## PdAg in #11
DFT (PBEsol) results
unit cell volume: 62.20 Å³
number of atoms in the cell: 4
volume per atom: 15.55 Å³

## Cd$_{5}$S$_{3}$Se$_{2}$ in #160
DFT (PBE) results
unit cell volume (hexagonal axes): 826.3 Å³
number of formula units Z: 3
volume per atom: 27.54 Å³

## α-AgGaO$_{2}$ in #166
r2SCAN+rVV10 results
unit cell volume (hexagonal axes, Z = 3): 142.1 Å³

## Lu$_{2}$HgS$_{4}$ in #227
MACE-MPA-0 (machine-learned potential) results
unit cell volume (Z = 8): 1402 Å³

## Hg$_{3}$Zn$_{5}$Te$_{8}$ in #156
Stillinger-Weber (force field) results
unit cell volume (16 atoms): 483.9 Å³

## In3NPAs in P3m1
DFT (PBE) results
unit cell volume (Z = 1): 145.3 Å³

## K2Mo3Te4 in Pm-3m
DFT (r2SCAN) results
unit cell volume (18 atoms): 579.1 Å³

## TaSnMo$_{2}$Se$_{8}$ in #187
optB88-vdW results
unit cell volume: 281.1 Å³
number of formula units Z: 1

## InCl in #63
PET-OMAD-S (machine-learned potential) results
unit cell volume (Z = 4): 221.6 Å³

## BaCaP in #129
mBEEF results
unit cell volume: 185.1 Å³
number of formula units Z: 2

## CuAlBr4 in I-4
r2SCAN+D4 results
unit cell volume: 340.2 Å³
number of formula units Z: 2

## MgTi$_{3}$Fe$_{4}$ in #166
DFT (r2SCAN) results
remark: doubtful
unit cell volume (hexagonal axes, 24 atoms): 341.0 Å³
volume per atom: 14.21 Å³

## HfTiZn in P4/nmm
MS-PBEl results
unit cell volume: 107.9 Å³
number of atoms in the cell: 6

## Nb$_{5}$B$_{2}$P in #140
DFT (r2SCAN) results
unit cell volume (Z = 4): 443.8 Å³
volume per atom: 13.87 Å³

## ZnPbO3 in R32
HSEsol results
unit cell volume (hexagonal axes, 30 atoms): 357.9 Å³

## TiMoPt$_{2}$ in #129
DFT (r2SCAN) results
unit cell volume: 123.9 Å³
number of formula units Z: 2

## BiBO3 in P6322
HSE06+D3 results
unit cell volume: 128.6 Å³
number of atoms in the cell: 10

## Y$_{4}$AgC$_{2}$ in #63
DFT (r2SCAN) results
unit cell volume (28 atoms): 593.6 Å³
volume per atom: 21.20 Å³

## K2In2S3Te in C2
hybrid DFT (HSE06) results
unit cell volume: 520.4 Å³
number of formula units Z: 2

## Ca$_{4}$PbTeSe$_{4}$ in #87
DFT (PBEsol) results
unit cell volume (Z = 2): 544.1 Å³

## CuZnO$_{2}$ in #156
MACE-MPA-0 (machine-learned potential) results
unit cell volume (Z = 1): 48.29 Å³
volume per atom: 12.07 Å³

## NaLuSe$_{2}$ in #166
PET-OMat-S (machine-learned potential) results
unit cell volume (hexagonal axes): 300.6 Å³
number of atoms in the cell: 12

## MgHg$_{3}$S$_{4}$ in #12
DFT (PBEsol) results
unit cell volume: 332.1 Å³
number of formula units Z: 2

## V3MoO6 in R3
PET-OMat-S (machine-learned potential) results
remark: doubtful: it relaxed to a cell whose proportions differ from the given one's by over 8%
unit cell volume (hexagonal axes): 335.6 Å³
number of atoms in the cell: 30
volume per atom: 11.19 Å³